We ran DFT-r2SCAN on Er2AlSi3 (Pnma) and found that its rigidity modulus is 48 GPa and its Young's modulus E is 121 GPa. When SrRuTeO$_{6}$ (P312) (for T = 300 K) is calculated with DFT-r2SCAN, the median mean free path of heat-carrying phonons is 28 nm, the median v$_{g}$ of heat-carrying phonons is 2.8 km s⁻¹ and the median lifetime of heat-carrying phonons is 8.7 ps. When Y$_{2}$ScRhAl$_{3}$Si$_{2}$ (Amm2) is calculated with DFT-r2SCAN, the E$_{f}$ is -0.90 eV per atom. We ran SevenNet-0+D3(BJ) (machine-learned potential) on Ba$_{3}$AlO$_{4}$F (I4/mcm) and found that its frequency of the lowest Γ-point optical mode (negative values denote imaginary frequencies) is 16.40 1/cm. When Zr$_{2}$VGaN (Cmc2$_{1}$) is calculated with DFT-PBEsol, the volume per atom is 15.0 A^3/atom. We ran r2SCAN+U on AlVSbO6 (P42nm) and found that its T$_{N}$ is 18 K, its magnetic transition temperature (MFA) is 25 K, its T$_{CW}$ is -24 K, its magnon bandwidth is 14 meV, its maximum magnon velocity v$_{max}$ is 8.4 km s⁻¹ and its slowest magnon speed is 4.4 km s⁻¹. When Ni2CoAl4 (R-3m) is calculated with DFT-HSE06 (remark: doubtful: it includes the strain energy of another functional's geometry), the E$_{f}$ is -0.12 eV per atom. We ran DFT-r2SCAN on Zr$_{4}$BiAsP$_{2}$ (P$\bar{6}$m2) and found that its density of states at the Fermi level is 0.24 per eV per atom. When a cubic ThTe (100)/cubic Y$_{3}$Al$_{5}$O$_{12}$ (100) Schottky contact, lattice match 2 is calculated with r2SCAN+rVV10 with HSE06 band edges (remark: this method failed a lab check: a barrier's change between two metals on one substrate), the barrier height Φ$_{Bn}$ is 0.983 eV and the barrier height Φ$_{Bp}$ is 5.26 eV. When RaTe$_{2}$O$_{6}$ (Cmcm) is calculated with DFT-r2SCAN, the electron effective mass along [100] is 0.67 m0, the electron effective mass m$_{e}$* along the c direction is 1.5 m0 and the electron m* (∥ b) is 1.8 m0. We ran r2SCAN+rVV10 on ordered K$_{0.5}$Na$_{0.5}$GaI$_{2}$ (P2/m) and found that its hole eff. mass (9° from bc-plane normal) is 1.1 m0, its hole mass along the b-axis is 2.9 m0 and its valence-band hole effective mass at an angle of 9° to c is 3.2 m0. When conduction-band electrons in PbZrS$_{3}$ (Pnma) is calculated with r2SCAN + SOC, the Seebeck coefficient S at T = 300 K and doping concentration 1e+18 cm⁻³ is -614 μV/K, the Seebeck coefficient S at T = 300 K and doping concentration 1e+19 cm⁻³ is -417 μV/K, the Seebeck coefficient S at T = 300 K and doping concentration 1e+20 cm⁻³ is -228 μV/K and the Seebeck coefficient S at T = 300 K and doping concentration 1e+21 cm⁻³ is -66 μV/K. When the Ga$_{Hf}$-La$_{Hf}$ complex in ordered Hf$_{0.5}$Zr$_{0.5}$O$_{2}$ (Pc) (long-range-ordered alloy) is calculated with DFT-r2SCAN (remark: the host may rearrange around Ga_Hf–La_Hf(0)), the transition level ε(0/-2) measured from the VBM is 0.76 eV. When CsCl-type VRu is calculated with r2SCAN + SOC, the orbital moment per V atom (M ∥ a) is -0.005 Bohr magnetons and the orbital moment per Ru atom (M ∥ a) is 0.013 Bohr magnetons. We ran DFT-r2SCAN on CaRuO4 (Pbcn) (remark: without LO-TO splitting) and found that its highest phonon wavenumber at q = 0 (without LO–TO splitting) is 829 1/cm. When Ti$_{4}$Ni$_{15}$Pd (P4/mmm) is calculated with DFT-r2SCAN, the density of states at the Fermi level is 0.54 per eV per atom. We ran r2SCAN+U on BaCr2(P2O7)2 (P-1) (at 300 K) and found that its median mean free path of heat-carrying phonons is 17 nm, its median v$_{g}$ of heat-carrying phonons is 2.8 km s⁻¹ and its median lifetime of heat-carrying phonons is 6.7 ps. When Ru$_{5}$Si$_{3}$ (Pbam) is calculated with DFT-r2SCAN, the square root of the per-axis mean-square displacement (MSD) of Ru at 298 K is 0.063 angstrom and the square root of the per-axis mean-square displacement (MSD) of Si at 298 K is 0.078 angstrom. We ran DFT-r2SCAN on ScCu$_{4}$Si$_{2}$ (P4$_{2}$/mnm) and found that its reflectivity for light of wavelength 450 nm is 43 %, its reflectivity for light of wavelength 550 nm is 50 %, its reflectivity for light of wavelength 633 nm is 49 % and its reflectivity for light of wavelength 650 nm is 50 %. We ran DFT-r2SCAN on GdZnAl (P6$_{3}$/mmc) and found that its absorptive part of the interband relative permittivity at 0.5 eV is 9.5, its absorptive part of the interband relative permittivity at 0.75 eV is 15, its absorptive part of the interband relative permittivity at 1 eV is 22, its absorptive part of the interband relative permittivity at 1.25 eV is 23, its absorptive part of the interband relative permittivity at 1.5 eV is 21 and its absorptive part of the interband relative permittivity at 2 eV is 15. We ran DFT-r2SCAN on the (121) surface of TlNiO3 (Pnma) (ending in O over 3 O) and found that its out-of-plane displacement of outer oxygen atoms (positive away from the slab centre) is -0.18 angstrom. When PtCuGa$_{4}$ (1 0 1) (P4/mmm) (6.7 Å thick layer) is calculated with DFT-r2SCAN, the mean NN distance is 2.484 angstrom, the separation of the film's two opposite outermost atomic planes is 5.029 angstrom and the min. internuclear distance is 2.463 angstrom. We ran DFT-r2SCAN on Rb$_{3}$MnSc$_{2}$S$_{6}$ (C2/m) and found that its VB1–VB2 splitting in the spin channel of the VBM is 0.24 eV. We ran DFT-r2SCAN on SrLaAu$_{2}$ (P4/mmm) and found that its La 5d orbital occupancy per atom is 2.4, its lanthanum 5d band centre (filled states only, Fermi level at zero) is -2.51 eV, its La 4f orbital occupancy per atom is 0.2, its lanthanum 4f band centre (filled states only, Fermi level at zero) is -2.42 eV, its Au 5d orbital occupancy per atom is 9.7 and its gold 5d band centre (filled states only, Fermi level at zero) is -4.78 eV.